DFT results

At the r²SCAN level, hexagonal Hf2PdP2 [P6_3/mmc] shows an imaginary part of the interband dielectric function at 3 eV of 14 and an imaginary part of the interband dielectric function at 5 eV of 8.7.

At the HSE06 level, rhombohedral PmBN2 [R-3c] (remark: 4f levels left out) shows a calculated direct band gap of 3.28 eV.

At the r²SCAN+rVV10 level, SnS2 [R-3m] shows an average Bader volume per Sn atom of 14.4 Å³ and an average Bader volume per S atom of 27.8 Å³.

At the r²SCAN level, filled skutterudite Co4SnSb12 shows an average Bader volume per Co atom of 13.5 Å³, an average Bader volume per Sn atom of 24.4 Å³ and an average Bader volume per Sb atom of 25.3 Å³.